DFT results

## Li2CoSiO4 (space group Cm)
r²SCAN+U results
cell volume (Z = 4): 326.7 Å³

## γ-Ge3N4 (space group Fd-3m)
r²SCAN results
cell volume (Z = 8): 554.5 Å³

## TiMnCo2Sb2 (space group P-4m2)
GGA-PBE results
cell volume V (Z = 1): 101.3 Å³

## Ho5Pt2Bi (space group I4/mcm)
r²SCAN+rVV10 results
unit cell volume: 801.6 Å³
number of atoms in the cell: 32

## Tm2CuFeO6 (space group P21/c)
r²SCAN+U results
cell volume: 215.2 Å³
number of formula units Z: 2

## orthorhombic ZrNbP (space group Pnma, orthorhombic)
r²SCAN results
volume of the conventional unit cell (Z = 4): 205.1 Å³

## orthorhombic Sc3WB7 (space group Cmcm, orthorhombic)
r²SCAN results
unit cell volume (44 atoms): 458.0 Å³

## rhombohedral La2CoNi (space group R3m, rhombohedral)
rev-vdW-DF2 results
cell volume (hexagonal axes): 304.5 Å³
number of formula units Z: 3

## γ-P3N5
SevenNet-0 (machine-learned potential) results
cell volume V (Z = 2): 152.3 Å³

## cubic AgCuAl2 (space group Fm-3m, cubic)
WC results
unit cell volume (Z = 4): 234.2 Å³

## orthorhombic MoIrCu2Al2 (space group Fmm2, orthorhombic)
PET-OMat-S (machine-learned potential) results
conventional cell volume: 339.5 Å³
number of atoms in the cell: 24

## hexagonal LiBaBi (space group P63/mmc, hexagonal)
r²SCAN+rVV10 results
unit cell volume: 198.2 Å³
number of atoms in the cell: 6

## monoclinic BiPSe3 (space group P21/m, monoclinic)
GGA-PBEsol results
unit cell volume (Z = 2): 244.5 Å³

## tetragonal SbVO4 (space group I41/a, tetragonal)
PET-MAD-S 1.6 (machine-learned potential) results
volume of the conventional unit cell (Z = 4): 286.7 Å³

## trigonal Al2CS (space group P3m1, trigonal)
PET-OMAD-S (machine-learned potential) results
volume of the unit cell (Z = 1): 61.40 Å³

## tetragonal ordered TiCoCuGa0.5Al0.25In0.25 (space group I-42m, tetragonal)
r²SCAN results
unit-cell volume: 418.2 Å³
number of atoms in the cell: 32
volume per atom: 13.07 Å³

## rhombohedral Ba2PtCu (space group R3m, rhombohedral)
BEEF-vdW results
volume of the unit cell (hexagonal axes, 12 atoms): 456.8 Å³

## tetragonal V8Zn (space group I4/mmm, tetragonal)
GGA-PBEsol results
unit cell volume (Z = 2): 234.9 Å³
volume per atom: 13.05 Å³

## CoNiCd2 (space group P4/mmm)
GGA-PBEsol results
volume of the conventional unit cell (4 atoms): 56.97 Å³
volume per atom: 14.24 Å³

## orthorhombic KAcCl4 (space group Imma, orthorhombic)
GGA-PBEsol results
volume of the unit cell: 1444 Å³
number of atoms in the cell: 48

## orthorhombic CrIr (space group Pmma, orthorhombic)
AM05 results
unit cell volume (Z = 2): 50.23 Å³

## rhombohedral ordered CdAl0.5In1.5O4 (space group R-3m, rhombohedral)
r²SCAN results
cell volume (hexagonal axes): 545.5 Å³
number of atoms in the cell: 42
volume per atom: 12.99 Å³

## orthorhombic InCuO (space group Cmme, orthorhombic)
GGA-PBEsol results
remark: doubtful
volume of the unit cell: 200.1 Å³
number of atoms in the cell: 12

## tetragonal Sc2ZrTe2 (space group I4/mmm, tetragonal)
r²SCAN results
conventional cell volume (10 atoms): 274.3 Å³
volume per atom: 27.43 Å³

## tetragonal Pt12Al3Sb (space group P4/mmm, tetragonal)
r²SCAN results
conventional cell volume: 242.9 Å³
number of atoms in the cell: 16
volume per atom: 15.18 Å³

## bcc Cu
GGA-PBE results
unit-cell volume (2 atoms): 24.08 Å³
volume per atom: 12.04 Å³

## monoclinic Ba2BiTaO6
GGA-PBEsol results
volume of the unit cell (Z = 2): 313.4 Å³

## tetragonal PdGeSi (space group I4mm, tetragonal)
r²SCAN results
unit cell volume (6 atoms): 94.63 Å³

## ZnInNO (space group Pmc21)
GGA-PBEsol results
volume of the unit cell (8 atoms): 108.8 Å³
volume per atom: 13.60 Å³

## AsTe3 (space group R-3m)
r²SCAN+rVV10 results
cell volume V (hexagonal axes): 341.0 Å³
number of formula units Z: 3
volume per atom: 28.42 Å³

## tetragonal CoIn3 (space group P42/mnm, tetragonal)
GGA-PBEsol results
unit cell volume (16 atoms): 321.0 Å³

## hexagonal MgHgSe2 (space group P-6m2, hexagonal)
PET-MAD-S 1.6 (machine-learned potential) results
cell volume: 108.5 Å³
number of formula units Z: 1
volume per atom: 27.13 Å³